Calculated properties

Cs₂I₃Rb [Immm] by SevenNet-0 (machine-learned potential) → volume of the conventional unit cell (Z = 2) 686.3 Å³
MnAsSeS3 [P-1] by rev-vdW-DF2 → cell volume V (Z = 2) 236.8 Å³
NV₈ [P4₂/mnm] by r2SCAN → volume of the unit cell 222.8 Å³, number of formula units Z 2, volume per atom 12.38 Å³
HfO₆Pb₂Zr [P4/mmm] by PBEsol → cell volume 140.5 Å³, number of atoms in the cell 10
SrFe2O6 [P-31m] by r2SCAN (remark: not the ground state) → unit cell volume (9 atoms) 110.9 Å³
In₂Sb₂SeTe₅ [Pm] by PBE+D3(BJ) → unit cell volume 299.5 Å³, number of formula units Z 1
CsCl-type iron monosilicide by PBEsol → volume of the unit cell (Z = 1) 20.38 Å³
Al₂CoRu [Cmmm] by MACE-MPA-0 (machine-learned potential) → cell volume V (Z = 4) 203.2 Å³, volume per atom 12.70 Å³
Au3In5Sb [Imm2] by PBEsol → unit-cell volume (18 atoms) 426.6 Å³, volume per atom 23.70 Å³
cubic tetranickel nitride by PBEsol → conventional cell volume 49.50 Å³, number of formula units Z 1, volume per atom 9.900 Å³
LaAu2ZnGa [F222] by PBEsol → conventional cell volume 409.9 Å³, number of atoms in the cell 20
CrN₆Nb₃Zr₂ [P3m1] by r2SCAN → conventional cell volume 130.5 Å³, number of formula units Z 1